Calculated properties

compound, space group, method, result
Ba6PdPt2Ag, R3, r2SCAN, "electrons per atom (filled shells, Ba 5p) 6.0; band centre from the Fermi level (filled shells, Ba 5p) -14.11 eV; electrons per atom (filled shells, Pd 4d) 9.7; band centre from the Fermi level (filled shells, Pd 4d) -2.72 eV; electrons per atom (filled shells, Pt 5d) 9.5; band centre from the Fermi level (filled shells, Pt 5d) -2.78 eV"
V5WRu4, P4/mmm, r2SCAN, "electrons per atom (filled shells, V 3d) 3.8; band centre from the Fermi level (filled shells, V 3d) -2.61 eV; electrons per atom (filled shells, W 5d) 5.1; band centre from the Fermi level (filled shells, W 5d) -2.77 eV; electrons per atom (filled shells, Ru 4d) 7.3; band centre from the Fermi level (filled shells, Ru 4d) -3.52 eV"
ZnGaAlTe2Se2, P1, r2SCAN+rVV10, "electrons per atom (filled shells, Zn 3d) 10; band centre from the valence band top (filled shells, Zn 3d) -6.77 eV; electrons per atom (filled shells, Ga 4s) 1.1; band centre from the valence band top (filled shells, Ga 4s) -7.05 eV; electrons per atom (filled shells, Ga 4p) 1.8; electrons per atom (filled shells, Al 3p) 1.8"
RbLi2PSe4, I-42m, r2SCAN+rVV10, "electrons per atom (filled shells, Rb 4p) 6.0; band centre from the valence band top (filled shells, Rb 4p) -9.90 eV; electrons per atom (filled shells, P 3p) 2.9; electrons per atom (filled shells, Se 4p) 4.8; band centre from the valence band top (filled shells, Se 4p) -1.77 eV"
Bi3InSe6, Cmc2_1, r2SCAN+rVV10, "electrons per atom (filled shells, Se 4p) 4.6; band centre from the valence band top (filled shells, Se 4p) -1.93 eV"
ThOs2Si2, I4/mmm, r2SCAN, "electrons per atom (filled shells, Si 3p) 2.7; band centre from the Fermi level (filled shells, Si 3p) -4.00 eV"
In7Sn5, Pmm2, r2SCAN, "electrons per atom (filled shells, In 5s) 1.4; band centre from the Fermi level (filled shells, In 5s) -4.51 eV; electrons per atom (filled shells, In 5p) 1.7; band centre from the Fermi level (filled shells, In 5p) -3.76 eV; electrons per atom (filled shells, Sn 5s) 1.6; band centre from the Fermi level (filled shells, Sn 5s) -6.49 eV"
Nb2MoTe6, C2/m, r2SCAN+rVV10, "electrons per atom (filled shells, Nb 4d) 4.3; band centre from the Fermi level (filled shells, Nb 4d) -2.54 eV; electrons per atom (filled shells, Mo 4d) 5.4; band centre from the Fermi level (filled shells, Mo 4d) -2.28 eV; electrons per atom (filled shells, Te 5s) 1.8; band centre from the Fermi level (filled shells, Te 5s) -11.36 eV"